First-principles data

| crystal | space group | experimental value | theory | result |
|---|---|---|---|---|
| Na2HPO4 | P21/c | Na2HPO4 (P21/m): refractive index 1.525 (at 589 nm, greatest principal value) | DFT (r2SCAN) | ion-clamped dielectric constant 2.28; lattice contribution to the static dielectric constant 4.15; refractive index (RI) 1.51; birefringence δ 0.048; electronic zero-frequency reflectivity R(0) 0.041; clamped-ion polarisability 6.43 Å³ per formula unit |
| Ca2AlRhO5 | Cmc21 | - | hybrid DFT (HSE06) | ion-clamped dielectric constant 4.21; refractive index (RI) 2.05; birefringence δ 0.266; electronic zero-frequency reflectivity R(0) 0.119; clamped-ion polarisability 12.6 Å³ per formula unit |
| Ni2GeF8 | C2/m | - | r²SCAN+U and HSE06 | ion-clamped dielectric constant 2.33; lattice contribution to the static dielectric constant 3.21; refractive index (RI) 1.53; birefringence δ 0.012; electronic zero-frequency reflectivity R(0) 0.044; clamped-ion polarisability 9.00 Å³ per formula unit |
| Cu2Sc2O5 | Pna21 | - | hybrid DFT (HSE06) | ion-clamped dielectric constant 4.34; refractive index (RI) 2.08; birefringence δ 0.091; electronic zero-frequency reflectivity R(0) 0.124; clamped-ion polarisability 12.7 Å³ per formula unit |
| WMoS4 | Amm2 | - | r²SCAN and r²SCAN+rVV10 | ion-clamped dielectric constant 10.9; lattice contribution to the static dielectric constant 0.07; refractive index (RI) 3.31; birefringence δ 1.420; electronic zero-frequency reflectivity R(0) 0.287; clamped-ion polarisability 20.2 Å³ per formula unit |
| Mg14CoFeO16 | P4/mmm | - | r²SCAN+U and HSE06 | ion-clamped dielectric constant 3.19; lattice contribution to the static dielectric constant 7.08; refractive index (RI) 1.79; birefringence δ 0.018; electronic zero-frequency reflectivity R(0) 0.080; clamped-ion polarisability 30.2 Å³ per formula unit |
| Ca2CrVO7 | Cm | - | r²SCAN+U and HSE06 | ion-clamped dielectric constant 3.44; lattice contribution to the static dielectric constant 6.12; refractive index (RI) 1.85; birefringence δ 0.082; electronic zero-frequency reflectivity R(0) 0.090; clamped-ion polarisability 17.2 Å³ per formula unit |
| CaScF5 | Immm | - | DFT (r2SCAN) | ion-clamped dielectric constant 2.08; refractive index (RI) 1.44; birefringence δ 0.035; electronic zero-frequency reflectivity R(0) 0.033; clamped-ion polarisability 7.03 Å³ per formula unit; highest infrared-active longitudinal optical mode frequency 669 cm-1 |